{"compound": "Cu5Pt2Zn", "space_group": "I4/mmm", "method": "r2SCAN+SOC", "unit cell volume (Z = 2) [Å³]": 202.5}
{"compound": "zirconium(IV) chloride (ZrCl4)", "space_group": "P2/c", "method": "BLYP", "remark": "it relaxed far from the starting structure", "unit cell volume [Å³]": 876.5, "number of formula units Z": 2}
{"compound": "Pd8Pb2Bi", "space_group": "C2/m", "method": "PBEsol", "conventional cell volume (22 atoms) [Å³]": 375.6, "volume per atom [Å³]": 17.07}
{"compound": "Br4Ga2HgPb", "space_group": "C2/m", "method": "PET-OMat-S (machine-learned potential)", "volume of the conventional unit cell (16 atoms) [Å³]": 546.1}
{"compound": "praseodymium orthotantalate (PrTaO4)", "space_group": "P2_1/c", "method": "r2SCAN+rVV10", "unit cell volume (24 atoms) [Å³]": 319.4}
{"compound": "CN2Nb3", "space_group": "I4/mmm", "method": "PET-OMat-S (machine-learned potential)", "cell volume V (Z = 2) [Å³]": 135.2}
{"compound": "AuRh5Sc6", "space_group": "Cmmm", "method": "r2SCAN", "unit cell volume [Å³]": 408.5, "number of formula units Z": 2, "volume per atom [Å³]": 17.02}
{"compound": "Co3Fe2Mn3", "space_group": "Pmmm", "method": "PET-OMat-S (machine-learned potential)", "unit cell volume (8 atoms) [Å³]": 87.34}
{"compound": "B11 ZrAg", "space_group": "P4/nmm", "method": "r2SCAN", "cell volume V (Z = 2) [Å³]": 80.03}
{"compound": "Al2InSb3", "space_group": "Imm2", "method": "PBEsol", "unit-cell volume [Å³]": 369.9, "number of formula units Z": 2, "volume per atom [Å³]": 30.82}
{"compound": "InPSn", "space_group": "F-43m", "method": "HSE06", "unit cell volume (12 atoms) [Å³]": 328.2}
{"compound": "WNi3", "space_group": "I4/mmm", "method": "SevenNet-l3i5 (machine-learned potential)", "cell volume (8 atoms) [Å³]": 95.95}
{"compound": "Co4GeHf2Si3", "space_group": "Amm2", "method": "HSE06", "unit-cell volume (20 atoms) [Å³]": 264.8}
{"compound": "CaGa2GeO6", "space_group": "R-3", "method": "MACE-MPA-0 (machine-learned potential)", "volume of the conventional unit cell (hexagonal axes, Z = 3) [Å³]": 373.6}
{"compound": "Ba2Pd3Sb4Sn", "space_group": "P-4m2", "method": "r2SCAN+rVV10", "conventional cell volume [Å³]": 257.3, "number of formula units Z": 1, "volume per atom [Å³]": 25.73}
{"compound": "GaSrZn3", "space_group": "I4mm", "method": "HSE06", "volume of the unit cell (Z = 2) [Å³]": 208.4}